At the DFT-r2SCAN level, Ca/Ga2AsP(001) shows an interfacial energy of -2.99 J/m².